DFT results

orthorhombic Sm2(CN2)NCl (Cmmm) by r2SCAN => energy separation between the two highest valence bands 0.42 eV